Computed values

AlCo2Gd6 (Immm, No. 71), 155Gd Mössbauer effect
functional: r²SCAN
mean isomer shift δ with respect to a source in SmPd3: 0.12 mm/s

CoGd2SiI2 (P3m1, No. 156), 155Gd Mössbauer effect
functional: r2SCAN+rVV10
mean isomer shift δ with respect to a source in SmPd3: 0.47 mm/s